First-principles data

Sn2P2O7 (P-1)
functional: r2SCAN+rVV10
shear modulus: 15.6 GPa
Young's modulus: 36.1 GPa
Poisson ratio: 0.16
density: 4.05 g/cm³
hydrostatic bulk modulus: 16.4 GPa
universal anisotropy index: 3.4
observed: Sn2P2O7 (amorphous): density 4.009 g/cm³ (288.6 K)

EuPd2Al3 intermetallic (P6/mmm)
functional: r2SCAN
shear modulus: 50.4 GPa
Young's modulus: 130 GPa
Poisson ratio: 0.29
density: 6.75 g/cm³
hydrostatic bulk modulus: 104 GPa
universal anisotropy index: 0.07

RhPCl2 (P3m1)
functional: r2SCAN+rVV10
shear modulus: 19.7 GPa
Young's modulus: 51.1 GPa
Poisson ratio: 0.30
density: 4.32 g/cm³
hydrostatic bulk modulus: 36.4 GPa
universal anisotropy index: 4.8

Lu3Ni2Ge3 (lutetium nickel germanide) (Cmcm)
functional: r2SCAN
shear modulus: 73.6 GPa
Young's modulus: 181 GPa
Poisson ratio: 0.23
density: 10 g/cm³
hydrostatic bulk modulus: 112 GPa
universal anisotropy index: 0.01

RuIrGaSi (ruthenium iridium gallium silicide) (F-43m)
functional: r2SCAN
shear modulus: 93.3 GPa
Young's modulus: 250 GPa
Poisson ratio: 0.34
density: 12.4 g/cm³
hydrostatic bulk modulus: 262 GPa
universal anisotropy index: 0.91

Sr2Mn2CuAs2O2 (I-4m2)
functional: r2SCAN
shear modulus: 56 GPa
Young's modulus: 137 GPa

MnInSn2S5 (manganese indium tin sulfide) (P21)
functional: r2SCAN+rVV10
shear modulus: 9.7 GPa
Young's modulus: 25.9 GPa
Poisson ratio: 0.33
density: 4.35 g/cm³
hydrostatic bulk modulus: 24.7 GPa
universal anisotropy index: 9.2

LaMnFeP2 (lanthanum manganese iron phosphide) (I-4m2)
functional: r2SCAN
shear modulus: 47.6 GPa
Young's modulus: 119 GPa
Poisson ratio: 0.25
density: 5.93 g/cm³
hydrostatic bulk modulus: 77.6 GPa
universal anisotropy index: 0.81

Sr3Ni4Zn4 (Immm)
functional: r2SCAN
shear modulus: 23 GPa
Young's modulus: 62 GPa

Mg3RhIr2Sn3 (P-62m)
functional: r2SCAN
shear modulus: 47.5 GPa
Young's modulus: 126 GPa
Poisson ratio: 0.32
density: 9.44 g/cm³
hydrostatic bulk modulus: 109 GPa
universal anisotropy index: 0.79

SrGa3Ge (strontium gallium germanide) (I4mm)
functional: r2SCAN+rVV10
shear modulus: 24 GPa
Young's modulus: 64 GPa

ordered Nb2Ga0.5Al0.5 (P4/mcc)
functional: r2SCAN
shear modulus: 105 GPa
Young's modulus: 262 GPa
Poisson ratio: 0.25
density: 7.53 g/cm³
hydrostatic bulk modulus: 172 GPa
universal anisotropy index: 0.22

BaSn2Bi intermetallic (Cm)
functional: r2SCAN+rVV10
shear modulus: 15.8 GPa
Young's modulus: 41.1 GPa
Poisson ratio: 0.30
density: 7.47 g/cm³
hydrostatic bulk modulus: 33.8 GPa
universal anisotropy index: 0.45

Pt5Si (platinum silicide) (C2/m)
functional: r2SCAN
shear modulus: 50.6 GPa
Young's modulus: 140 GPa
Poisson ratio: 0.38
density: 18.3 g/cm³
hydrostatic bulk modulus: 182 GPa
universal anisotropy index: 1.9

spinel NiCo2S4
functional: r2SCAN
shear modulus: 59.3 GPa
Young's modulus: 155 GPa
Poisson ratio: 0.31
density: 5.04 g/cm³
hydrostatic bulk modulus: 135 GPa
universal anisotropy index: 0.01

Be2SnSiP4 (I-4)
functional: r2SCAN
shear modulus: 63.5 GPa
Young's modulus: 154 GPa
Poisson ratio: 0.21
density: 3.29 g/cm³
hydrostatic bulk modulus: 88.1 GPa
universal anisotropy index: 0.28

Cr3FePd12 (P4/mmm)
functional: r2SCAN
shear modulus: 60.9 GPa
Young's modulus: 163 GPa
Poisson ratio: 0.34
density: 10.5 g/cm³
hydrostatic bulk modulus: 171 GPa
universal anisotropy index: 1.4

Sr3RuO6 (R-3)
functional: r2SCAN
shear modulus: 31 GPa
Young's modulus: 84 GPa

AgCrHfSe4 (silver chromium hafnium selenide) (Imma)
functional: r2SCAN
shear modulus: 22.0 GPa
Young's modulus: 59.6 GPa
Poisson ratio: 0.36
density: 6.58 g/cm³
hydrostatic bulk modulus: 68.7 GPa
universal anisotropy index: 0.68

YScAgIn (F-43m)
functional: r2SCAN
shear modulus: 33.3 GPa
Young's modulus: 87.0 GPa
Poisson ratio: 0.30
density: 6.33 g/cm³
hydrostatic bulk modulus: 74.0 GPa
universal anisotropy index: 0.41

Sc3NiAu2 intermetallic (P4/mmm)
functional: r2SCAN
shear modulus: 41.2 GPa
Young's modulus: 111 GPa
Poisson ratio: 0.34
density: 8.97 g/cm³
hydrostatic bulk modulus: 116 GPa
universal anisotropy index: 0.12

Ti2CuN (titanium copper nitride) (Cmcm)
functional: r2SCAN
shear modulus: 92.2 GPa
Young's modulus: 237 GPa
Poisson ratio: 0.28
density: 5.99 g/cm³
hydrostatic bulk modulus: 181 GPa
universal anisotropy index: 0.60

Sr3Nb4O12 (strontium niobium oxide) (Im-3)
functional: r2SCAN
shear modulus: 106 GPa
Young's modulus: 266 GPa

Sr2Ni(SeO3)3 (P-1)
functional: r2SCAN+U
shear modulus: 24.9 GPa
Young's modulus: 63.8 GPa
Poisson ratio: 0.28
density: 4.54 g/cm³
hydrostatic bulk modulus: 48.3 GPa
universal anisotropy index: 0.49